Within DFT (PBEsol), MoMn5C3 in #8 is found to have a total magnetic moment per atom of 0.84 μB/atom.
Hf3TiZn4 in #123 was studied in r2SCAN meta-GGA, where its EFG V_zz (Ti) equals -0.53 ×10²¹ V/m², its titanium electric field gradient (EFG) asymmetry parameter equals 0.78, its Ti quadrupolar coupling constant C_Q (absolute value) equals 3.17 MHz and its Ti NQR frequency ν_NQR (highest line) equals 0.635 MHz.
dilead trioxide in #14 (T = 300 K) was studied in r2SCAN meta-GGA, where its intragrain lattice thermal conductivity along a for a grain size of 100 nm equals 1.4 W/m-K, its κ_L ∥ b (within one 100 nm grain) equals 1.7 W/m-K and its intragrain lattice thermal conductivity along c for a grain size of 100 nm equals 1.7 W/m-K.
Within HSE06 hybrid DFT, potassium dibromotetranitroplatinate(IV) in #14 is found to have a calculated direct gap E_g^dir of 3.26 eV, a calculated energy gap including spin-orbit interaction of 3.07 eV and a calculated direct band gap with SOC of 3.23 eV.
Within r2SCAN meta-GGA, La12In3Sn in #123 is found to have a calculated band gap of 0.00 eV.
CaTiN2 in #59 was studied in r2SCAN+SOC (remark: The undoped crystal's own electrons and holes change the coefficient by 10 μV/K or more up to 10¹⁸ per cm³ at 900 K, and the second set's often at heavier doping and lower temperature too. Those values hang on the gap, and on giving electrons and holes the same relaxation time. r2SCAN usually makes a gap too narrow. HSE06 gives these bands a gap of 1.84 eV), where its intrinsic conductivity per unit relaxation time (σ/τ) at T = 600 K equals 0.00018 ×10¹⁸ per Ω m s and its intrinsic conductivity per unit relaxation time (σ/τ) at T = 900 K equals 0.011 ×10¹⁸ per Ω m s.
Within r2SCAN meta-GGA, RbCmW2O8 in C2/c is found to have an avg. Bader charge (Rb) of 0.88 e, a ⟨q_Bader⟩(Cm) of 2.24 e, an avg. Bader charge (W) of 3.07 e and an avg. Bader charge (O) of -1.16 e.
Within r2SCAN meta-GGA, CsNaThO3 in #11 is found to have a calculated direct band gap with SOC of 3.21 eV.
Within r2SCAN+rVV10, Mg2Te3 in C2/c is found to have an EFG V_zz (Mg) of 0.86 ×10²¹ V/m², a magnesium electric field gradient (EFG) asymmetry parameter of 0.48, a Mg quadrupolar coupling constant C_Q (absolute value) of 4.15 MHz and a Mg NQR frequency ν_NQR (highest line) of 1.20 MHz.
Within PET-OMat-S (machine-learned potential), CuAlTe2 in P42/m is found to have a lowest Γ-point phonon frequency excluding acoustic modes (imaginary reported as negative) of 33.70 cm^-1.
Within r2SCAN+SOC, holes in Ag4P2S7 in #15 is found to have a Seebeck coefficient S at T = 900 K and doping concentration 1e+18 cm⁻³ of 716 uV/K, a Seebeck coefficient S at T = 900 K and doping concentration 1e+19 cm⁻³ of 518 uV/K, a Seebeck coefficient S at T = 900 K and doping concentration 1e+20 cm⁻³ of 320 uV/K and a Seebeck coefficient S at T = 900 K and doping concentration 1e+21 cm⁻³ of 126 uV/K.
Within r2SCAN+DMFT at 600 K with a fixed double counting, Co4NiGa5 in #83 (double counting: fixed, kelvin: 600) is found to have a share of the density of states projected onto magnetic ions at the poorer gap edge in dynamical mean-field theory (0 if there is no gap or a wide band sets it) of 0.00 %.